BiGaPd2Zr2 in I-42d, No. 122, for T = 600 K | r2SCAN meta-GGA | median heat-carrier MFP: 42 nm | median group velocity v_g of the heat carriers: 2.3 km s⁻¹ | median τ of heat-carrying phonons: 13 ps
In6ZrSc5 in Immm, No. 71, (001) face, top layer Sc2In2, then ScZrIn2 | r2SCAN meta-GGA | E_surf: 1.05 J m⁻²
Mn2CrSi6 in C222, No. 21 | r2SCAN meta-GGA | E(VB) − E(VB−1) in the spin channel of the valence-band maximum: 0.48 eV
Co2AuSi4 in R-3m | r2SCAN meta-GGA | optical reflectivity R at 450 nm: 39 % | optical reflectivity R at 550 nm: 43 % | optical reflectivity R at 633 nm: 56 % | optical reflectivity R at 650 nm: 56 %
α-magnesium sulfate | r2SCAN meta-GGA | r2SCAN electronic dielectric constant: 2.51
YMgO in Cmce | r2SCAN meta-GGA | free-carrier plasma energy without interband screening: 2.35 eV | lowest unscreened intraband plasma energy over electric-field directions: 0.33 eV | lowest plasmon energy ħω_pl: 4.18 eV | photon-energy span of the clear window above the plasmon: 0.15 eV | plasmonic quality factor −ε_1/ε_2 at 633 nm: 0.66 | solar-weighted absorptance of an optically thick sample: 32 %
RuCaSr in C2/m, No. 12 | r2SCAN+rVV10 | second-order elastic constant C46: -3.5 GPa
Hf2TiO6 in Pbcn, (010) surface | r2SCAN+rVV10 | valence band maximum below the vacuum level: 7.67 eV
cubic Co3O4(110) grown on rhombohedral SrCN2(01-12) | r2SCAN+rVV10 with HSE06 band edges | valence band offset ΔE_v (positive if lower in SrCN2): -0.49 eV | conduction band offset ΔE_c (positive if lower in SrCN2): -1.70 eV
InGa2AlO6 in C2/c | G0W0 from r2SCAN (with r2SCAN's spin-orbit coupling added) | calculated smallest direct gap from G0W0 with spin-orbit coupling: 4.66 eV | calculated difference between the direct and fundamental band gaps (G0W0+SOC): 0.05 eV
amorphous As35Si9Te41.4Se14.6 | a learned potential | density: 4.744 g/cm3 | number density: 30.681 atoms/nm³ | mean coordination number ⟨r⟩: 2.592
WVAgO6 in P-31c, No. 163 | r2SCAN shifted to the HSE06 gap | refractive index perpendicular to the c axis at 589 nm: 3.81 | refractive index along the c axis at 589 nm: 3.86
AlCuTeSe in I212121, No. 24 | HSE06 + spin-orbit coupling | undoped thermopower S at 900 K with relaxation time inversely proportional to the DOS: -939 μV/K
amorphous 84.5ZnO-7In2O3-8.6SnO2 (mol%) | r2SCAN+rVV10 (remark: a learned potential made the glass) | specific heat capacity in the harmonic approximation at 500 K: 0.520 J g⁻¹ K⁻¹ | specific heat capacity in the harmonic approximation at 600 K: 0.533 J g⁻¹ K⁻¹
monoclinic AlGaO3 in C2/m, No. 12, Mg atom occupying an Al lattice site | HSE06 hybrid DFT (remark: further charges may be stable) | (0/−) thermodynamic transition level above the valence band edge: 0.65 eV | (0/−) thermodynamic transition level below the conduction band edge: 4.53 eV
InPtBa2O6 in R-3m, No. 166 | r2SCAN meta-GGA | Ba 5d contribution to N(E_F) in states per eV per Ba atom: 0.074 | Pt 5d contribution to N(E_F) in states per eV per Pt atom: 1.73 | In 5s contribution to N(E_F) in states per eV per In atom: 0.002 | In 5p contribution to N(E_F) in states per eV per In atom: 0.047 | O 2p contribution to N(E_F) in states per eV per O atom: 0.46
Bi2Ti2O7 (bismuth pyrotitanate) in C2/m, No. 12, N atom occupying an O lattice site, Wyck. 4i, x/a = 0.39, y/b = 0, z/c = 0.77 | r2SCAN with HSE06 band edges (remark: further charges may be stable) | zero-phonon line for electron capture in charge state 0: 2.96 eV | structural relaxation energy after a defect of charge 0 captures an electron: 0.89 eV | ⟨ħω⟩ (e⁻ capture, initial q = 0): 57 meV | Huang–Rhys factor (lower bound) for electron capture in the 0 charge state: 15.7 | classical electron capture barrier ΔE_b (initial charge 0): 1.20 eV | PL peak position for radiative electron capture by the 0 charge state: 2.07 eV
a-Sm0.9Zr0.1O1.55 on a 4H-SiC substrate | r2SCAN meta-GGA (remark: a learned potential made the glass) | density ρ of the insulating film: 6.719 g/cm3 | relative permittivity of the insulating film at optical frequencies: 3.947
pilsenite (Bi4Te3), (10-17) face | r2SCAN+D4 | E_surf: 0.39 J m⁻²
CuNiAgTa in I-4m2, No. 119 | MACE-MPA-0 (machine-learned potential) | elastic tensor component C44: 88.92 GPa | ν_H: 0.364
In3YGe4O14 in R-3m, No. 166 | DFT (PBEsol) | average volume per atom: 10.7 Å³/atom
Y2LaP3 in P-3m1, No. 164 | r2SCAN meta-GGA | mean net atomic charge of La from Bader analysis: 1.70 e | mean net atomic charge of Y from Bader analysis: 1.87 e | mean net atomic charge of P from Bader analysis: -1.81 e
Al2MgSi10O24 in P1, No. 1 | r2SCAN meta-GGA | electron self-trapping energy: 1.15 eV | separation between the self-trapped electron level and the bottom of the conduction band: 2.82 eV | Mg-site electron polaron level below the conduction band edge: 2.82 eV
sinoite (disilicon dinitride oxide) | TASK | directional harmonic mean hole mass ⟨1/m_h*⟩⁻¹: 2.088 m_0
CeTl2I6 in R-3, No. 148 | r2SCAN+rVV10 | modulus of rigidity (G): 4.1 GPa | Young's modulus: 11.1 GPa | Poisson's ratio: 0.35 | density: 5.61 g/cm3 | bulk modulus (K): 12.2 GPa | universal anisotropic index: 1.5
Hf(10-10)/1L PtSe2 contact | r2SCAN+rVV10 (remark: the sheet didn't stay whole) | unrelaxed work of separation W_sep: 4.237 J m⁻² | interlayer distance: 1.846 Å | work function Φ of the contact: 3.977 eV | vacuum level shift on adding the 2D layer: 0.811 eV
GaTi3C in Cmcm, No. 63 | r2SCAN meta-GGA | modulus of rigidity (G): 115 GPa | Young's modulus: 277 GPa
IrRhMg2O6 in R3, No. 146, for T = 300 K | r2SCAN meta-GGA | upper cut-off frequency enclosing 50% of the integrated spectral thermal conductivity κ(ω): 74 1/cm | upper cut-off frequency enclosing 90% of the integrated spectral thermal conductivity κ(ω): 147 1/cm
KLuMo2O8 (potassium lutetium double molybdate) in Pbcn, No. 60 | r2SCAN shifted to the HSE06 gap | long-wavelength index of refraction: 1.96 | ion-clamped dielectric constant: 3.85 | real part of the complex refractive index at 589 nm: 2.01 | zero-frequency electronic birefringence Δn(0): 0.018 | birefringence value (Δn) at λ = 589 nm: 0.016 | Abbe value: 29
Pd2HoGe2 in I4/mmm, No. 139 | r2SCAN meta-GGA (remark: metallic, and in good metals electrons carry most of the heat) | electronic contribution to the thermal conductivity at 300 K (Wiedemann–Franz law): 34 W m-1 K-1 | B/G: 3.34 | speed of longitudinal sound waves: 4.28 km s⁻¹ | v_t: 1.98 km s⁻¹ | Debye-averaged speed of sound: 2.23 km s⁻¹ | Debye characteristic temperature: 253 K | minimal lattice thermal conductivity (k_min): 0.67 W m-1 K-1
CoTe3 in Im-3, No. 204 | r2SCAN meta-GGA | formation enthalpy: 0.00 eV/atom
InCr2Ti in P4mm, No. 99 | r2SCAN meta-GGA | net magnetic moment μ: 0.05 μB/atom